With r²SCAN+U, we obtain for 6H-Ba3Cr2MoO9 a site magnetic moment (max.) of 2.30 μ_B, a spontaneous magnetization of 0.00 T and a min(E_non-FM) − EFM of -68 meV per magnetic atom.
With DFT-r2SCAN, we obtain for Co2Ga5Li2Rh2 in Pmmn, #59 (remark: the magnetic order is undecided) a site magnetic moment (max.) of 2.23 μ_B, a spontaneous magnetization of 0.25 T, an absolute value of the spin polarization at EF of 10 % and a min(E_non-FM) − EFM of 1 meV per magnetic atom.
With r²SCAN+U, we obtain for double perovskite Dy2MnNiO6 (remark: 4f moments left out) a site magnetic moment (max.) of 2.70 μ_B, a spontaneous magnetization of 0.54 T and a min(E_non-FM) − EFM of 13 meV per magnetic atom.
With DFT-r2SCAN, we obtain for Au3Ni in P4/nmm, #129 (remark: the magnetic order is undecided) a site magnetic moment (max.) of 0.70 μ_B, a spontaneous magnetization of 0.12 T, an absolute value of the spin polarization at EF of 47 % and a min(E_non-FM) − EFM of 1 meV per magnetic atom.
Calculations on La2Ni2O12PbRu2Sr in R3, #146 with DFT-r2SCAN yield a site magnetic moment (max.) of 1.60 μ_B, a spontaneous magnetization of 0.00 T and a min(E_non-FM) − EFM of -22 meV per magnetic atom.
Calculations on EuO16WZr6 in P1, #1 with PBE0 (remark: the magnetic order is undecided) yield a site magnetic moment (max.) of 5.87 μ_B, a spontaneous magnetization of 0.28 T and a min(E_non-FM) − EFM of 0.0 meV per magnetic atom.
Calculations on AlFeO6Sc2 in P-6m2, #187 with DFT-HSE06 yield a site magnetic moment (max.) of 3.83 μ_B, a spontaneous magnetization of 0.00 T and a min(E_non-FM) − EFM of -229 meV per magnetic atom.
Calculations on Ba2MnZn2Sb2O2 in I4/mmm with DFT-r2SCAN (remark: the magnetic order is undecided) yield a site magnetic moment (max.) of 4.10 μ_B, a spontaneous magnetization of 0.29 T, an absolute value of the spin polarization at EF of 57 % and a min(E_non-FM) − EFM of -3 meV per magnetic atom.
With DFT-r2SCAN, we obtain for AuO6Ru2Y in P-1, #2 (remark: the magnetic order is undecided) a site magnetic moment (max.) of 1.35 μ_B, a spontaneous magnetization of 0.00 T, an absolute value of the spin polarization at EF of 0.00 % and a min(E_non-FM) − EFM of -28 meV per magnetic atom.
Calculations on NaCa2OsO6 in P21 with DFT-r2SCAN yield a site magnetic moment (max.) of 0.44 μ_B, a spontaneous magnetization of 0.09 T, an absolute value of the spin polarization at EF of 100 % and a min(E_non-FM) − EFM of 17 meV per magnetic atom.
With r²SCAN+U, we obtain for Cu5V2O10 in P-1 a site magnetic moment (max.) of 0.68 μ_B, a spontaneous magnetization of 0.00 T and a min(E_non-FM) − EFM of -20 meV per magnetic atom.
With DFT-r2SCAN, we obtain for Ti2Fe3Si in P63/mmc a site magnetic moment (max.) of 2.14 μ_B, a spontaneous magnetization of 0.61 T and an absolute value of the spin polarization at EF of 34 %.
Calculations on CrOSe2Y in C2/m, #12 with DFT-r2SCAN (remark: the magnetic order is undecided) yield a site magnetic moment (max.) of 2.88 μ_B, a spontaneous magnetization of 0.00 T and a min(E_non-FM) − EFM of -1 meV per magnetic atom.
With DFT-r2SCAN, we obtain for LaO5Ti2 in Pmmn, #59 a site magnetic moment (max.) of 0.26 μ_B, a spontaneous magnetization of 0.00 T and a min(E_non-FM) − EFM of -18 meV per magnetic atom.
With B3LYP, we obtain for TiZn8In7P8S8 in R3m a site magnetic moment (max.) of 0.76 μ_B and a spontaneous magnetization of 0.00 T.
With DFT-r2SCAN, we obtain for Cr6Ru in I4/mmm, #139 a site magnetic moment (max.) of 2.43 μ_B, a spontaneous magnetization of 0.00 T and an absolute value of the spin polarization at EF of 0.00 %.